Simulation summary

CsKWO₂F₄ in No. 8 by PBEsol → shear modulus (Hill average) 6.72 GPa, Young's modulus (Hill average) 17.46 GPa, highest zone-centre vibration of the computed cell 858.2 cm⁻¹, energy of mixing from Cs2WO2F4 and K2WO2F4 in the C2/m structure 8.965 meV/atom, Poisson's ratio (Hill average) 0.300, longitudinal speed of sound in a polycrystal 2.227 km/s
Ti4GeC2Se in P-6m2 by PET-MAD-S 1.6 (machine-learned potential) → formation energy -1.1 eV/atom
Pd2AuSn2 in P3m1 by PET-OMat-S (machine-learned potential) → volume 20 Å³/atom
ordered MoS₁.₅Se₀.₅ in No. 26, freestanding sheet, number of layers: 2 by r2SCAN+D3(BJ)-ATM → cleavage energy 0.3 J/m2
EuP₂O₄I in No. 123 by MACE-MPA-0 (machine-learned potential) → lowest optical phonon at the zone centre (negative if imaginary) -443.2 cm⁻¹
AgS₂O₆Cl₂ in No. 2 by r2SCAN+rVV10 → energy above hull 38 meV/atom, cohesive energy 3.61 eV/atom, density 2.69 g/cm³
Ba2MgGa2As4 in C2/m, at 300 K by r2SCAN+rVV10 → median free path (heat carriers) 15 nm, median speed (heat carriers) 2.0 km/s, median lifetime (heat carriers) 6.6 ps
Cd4ZnS5 in I-4m2 by PET-OMat-S+D3(BJ) (machine-learned potential) (remark: without LO-TO splitting) → highest zone-center phonon 302 cm-1
ScPt5Sb in P4/mmm by r2SCAN → electrons per atom (filled shells, Sc 3d) 1.8, band centre from the Fermi level (filled shells, Sc 3d) -3.47 eV, electrons per atom (filled shells, Pt 5d) 9.0, band centre from the Fermi level (filled shells, Pt 5d) -3.61 eV, electrons per atom (filled shells, Sb 5s) 1.6, band centre from the Fermi level (filled shells, Sb 5s) -10.90 eV
ScMg2Sn in P4/mmm by r2SCAN → calculated band gap 0.0 eV
Ni₄O(PO₄)₂ in No. 14 by r2SCAN+U → electrons per atom (filled shells, Ni 3d) 8.2, band centre from the valence band top (filled shells, Ni 3d) -2.87 eV, electrons per atom (filled shells, P 3p) 1.0, band centre from the valence band top (filled shells, P 3p) -6.21 eV, electrons per atom (filled shells, O 2p) 5.1, band centre from the valence band top (filled shells, O 2p) -3.83 eV
Pd₅IrSe₁₂ in No. 12, Ir-193 Mossbauer data by r2SCAN+rVV10 → isomer shift against Ir metal (Ir) -0.59 mm/s